Calculated properties

crystal & space group & case & theory & remark & result & measured \\
\hline
LiCaMnH8 & No. 82 & - & r²SCAN shifted to the HSE06 gap & - & refractive index extrapolated to infinite wavelength 1.90; high-frequency dielectric constant 3.62; index of refraction at 589 nm 1.94; optical birefringence (λ → ∞) 0.021; birefringence at a wavelength of 589 nm 0.020; V-number 32 & - \\
TlI-type tin monosulfide & - & - & r2SCAN & - & calculated E_gap 0.33 eV & SnS (Pnma): band gap = 1.07 eV \\
RbIn2 & No. 74 & - & r2SCAN & - & lowest Γ-point phonon frequency excluding acoustic modes (imaginary reported as negative) 51.12 cm^-1 & - \\
Ta3Pd & No. 65 & at 4 GPa & SCAN & - & density of states N(E) averaged over approximately E_F ± 0.2 eV 0.886 states/eV per atom; ⟨v_F⟩ 4.352 10⁵ m/s & - \\
low quartz (silica) & - & S–Cu defect pair (S_O–Cu_i) & HSE06 & S_O–Cu_i(+2) is lower with its parts further apart & binding energy (energy cost of separating the pair) for (S_O-Cu_i)⁺² from S_O⁺¹ + Cu_i⁺¹ 0.27 eV & - \\
Ca3Ni2Cu2P4 & No. 164 & - & r2SCAN & - & mean interband ε″ (800–2500 nm) 13 & - \\
Pt8Al21 & I41/a & - & r2SCAN & - & atomic volume 15.5 Å³ per atom & - \\
ZrVW & No. 74 & - & HSE06 & - & atomic volume 17.3 Å³ per atom & - \\